| formula | symmetry | case | method | remark | result |
|---|---|---|---|---|---|
| Ni3In | Pm-3m | +1% uniaxial strain along [110] | PBEsol | - | frequency of the lowest Γ-point optical mode (negative values denote imaginary frequencies) 129.1 cm^-1 |
| Y3BiO3 | C2/m | electrons | r2SCAN + SOC | The undoped crystal's own electrons and holes change the coefficient by 10 μV/K or more up to 10¹⁹ per cm³ at 600 K and up to 10²⁰ at 900 K, and the second set's often at heavier doping and lower temperature too. Those values, of which some even have their sign reversed, hang on the gap, and on giving electrons and holes the same relaxation time. r2SCAN usually makes a gap too narrow. HSE06 gives these bands a gap of 0.70 eV | thermopower at 900 K for a doping level of 1e+18 cm⁻³ 281 uV/K; thermopower at 900 K for a doping level of 1e+19 cm⁻³ 257 uV/K; thermopower at 900 K for a doping level of 1e+20 cm⁻³ -119 uV/K; thermopower at 900 K for a doping level of 1e+21 cm⁻³ -167 uV/K |
| Sc2CuIn8 | P4/mmm | - | r2SCAN | - | DOS(EF) 0.39 per eV per atom |
| LiTaRuSi | F-43m | - | r2SCAN | - | distance to the convex hull 0.0 meV atom⁻¹; cohesive energy 5.67 eV per atom; density 9.71 g cm⁻³; formation energy with SOC -0.542 eV per atom |
| Y2MgSnO6 | R3 | - | r2SCAN | - | shear modulus 69.9 GPa; Young's modulus 178 GPa; lateral contraction ratio ν 0.28; density 5.53 g cm⁻³; incompressibility K 124 GPa; A^U 0.29 |
| chalcopyrite MgSnP2 | - | carriers: holes | PBEsol, with HSE06's band energies | - | acoustic scattering fraction of the p-type resistivity ρac/ρ (nearest 5%) 15 %; hole density-of-states effective mass (HSE06 bands) 0.66 m_e |
| InSi5 | P4/mmm | - | PET-OMAD-S (machine-learned potential) | - | E_form 0.34 eV per atom |
| InGaZnO4 | P2/m | H_i-V_Ga complex, an ordered alloy | HSE06 | - | magnetic moment (q = -2) 0 Bohr magnetons |
| HoRu3B2 | P6/mmm | - | r2SCAN | 4f levels left out | theoretical band gap 0.00 eV |
| Sc4As3S | Cmmm | - | r2SCAN | - | plasma energy ħω_p along a 3.9 eV; plasma frequency along the b axis 3.9 eV; ωp (E ∥ c) 3.9 eV |
| Co2Ni3 | P4132 | - | r2SCAN | - | E_form 0.06 eV per atom |
| Cu2GaAlO4 | P-3m1 | neutral V_O defect, O-rich | r2SCAN | - | energy of formation 5.02 eV |
| β-Mn3Al9Si | - | at 600 K | r2SCAN | - | median mean free path of heat-carrying phonons 14 nm; κ-weighted median phonon speed 4.1 km s⁻¹; κ-weighted median phonon relaxation time 2.8 ps |
| Na2InRhCl6 | R3 | - | PBEsol+DMFT | - | maximum dynamically screened moment of a d shell in the paramagnetic state 1.831 Bohr magnetons; maximum short-time (τ = 0) d-shell moment 1.888 Bohr magnetons |
| La3BeAlS7 | P63 | at 600 K | r2SCAN | - | cubic-to-harmonic force ratio in percent at classical thermal displacements 26; four-phonon share of heat-carrying phonon scattering in per cent 9; percentage contribution of tunneling to thermal conductivity 26 |
| LaAgPt2In2 | Cccm | - | PBEsol | without LO-TO splitting | ω_max(Γ) 225 cm^-1 |
| alpha-GaN | - | O_N-Mg_Ga complex | HSE06 | - | E_bind (Mg_Ga′ + O_N• → (Mg_Ga-O_N)×, positive means attraction) 0.98 eV |
| Pd7GaTe2 | I4/mmm | - | r2SCAN | - | mean interband ε″ (800–2500 nm) 45 |
| LaGa2(10-12)/Gd2BiO2(001) interface | - | - | r2SCAN+rVV10 | - | work of separation 2.01 J/m²; d_min (film–substrate) 2.76 Å; contact potential difference Φ(LaGa2) − Φ(Gd2BiO2) -2.39 eV |
| YOF(0001)/Ni(111) interface | - | - | r2SCAN+rVV10 | this method missed its lab check | out-of-plane static permittivity of the film's bulk crystal 11.3; bulk high-frequency dielectric constant of the film material along the film normal 3.11 |
| NdAlGe | I41md | (101) slab | r2SCAN | - | surface energy 1.16 J/m² |
| CuBS2(101)/HfO2(010) (Pbca) interface | - | - | r2SCAN+rVV10 | - | work of separation 1.39 J/m²; d_min (film–substrate) 1.94 Å; interface dipole Δ 0.0531 eV |
| Rb2CuTaSe4 | Fddd | Ta on Cu's site, in the growth that favours it most | r2SCAN+rVV10 with HSE06 band edges | further charges may be stable | formation energy E_f of the defect with charge +1 for a Fermi level at the top of the valence band 0.73 eV; formation energy E_f of the defect with charge 0 for a Fermi level at the top of the valence band 1.90 eV; formation energy E_f of the defect with charge -1 for a Fermi level at the top of the valence band 4.68 eV |
| La4IrAl | F-43m | - | r2SCAN | - | theoretical band gap 0.00 eV |
| Sr3Mg2Bi4 | C2/m | - | r2SCAN+rVV10 | - | shear modulus 20.3 GPa; Young's modulus 50.8 GPa; lateral contraction ratio ν 0.25; density 6.35 g cm⁻³; incompressibility K 33.8 GPa; A^U 0.49 |
| CaMg(PO4)F | C2/c | - | r2SCAN | - | mean on-site interatomic force constant (IFC) for Ca 128 N/m; mean on-site interatomic force constant (IFC) for Mg 207 N/m; mean on-site interatomic force constant (IFC) for P 1008 N/m; mean on-site interatomic force constant (IFC) for O 329 N/m; mean on-site interatomic force constant (IFC) for F 171 N/m |
| Ca3CuGa3Si2 | P-62m | - | r2SCAN | - | σ_abs/V for a small spherical nanoparticle in water at λ = 400–700 nm 14 μm²/μm³; σ_abs/V for a small spherical nanoparticle in water at λ = 700–1350 nm 3.9 μm²/μm³ |
| Li2HgGeSe4 | I-42m | at 300 K | r2SCAN+rVV10 | - | lattice heat conductivity 1.7 W/(m·K); isotope-pure lattice thermal conductivity (LTC) 1.8 W/(m·K); lattice thermal conductivity at a crystallite size of 100 nm 1.2 W/(m·K); phonon thermal diffusivity 1.1 mm²/s; constant-volume heat capacity 1.56 MJ/(m³ K); heat-capacity-weighted anharmonic phonon linewidth as a percentage of frequency 2.9 |
| Mn3Se2S4 | P3m1 | - | r2SCAN | the magnetic order is undecided | total magnetic moment per atom 1.00 Bohr magnetons per atom |
| CuIrTeO6 | C2/c | - | r2SCAN+U | - | E_form -0.94 eV per atom |
| Mg16ZrAl12 | R3m | - | r2SCAN | - | EFG tensor eigenvalue Vzz for Zr -0.68 ×10²¹ V/m²; η of the EFG at Zr 0.00; magnitude of the Zr quadrupole coupling constant 2.91 MHz; highest Zr NQR frequency 0.873 MHz |
| Mg2AgGe | P4/mmm | - | r2SCAN | - | product of resistivity and electron mean free path along the least favourable axis 13.5 ×10⁻¹⁶ Ω m² |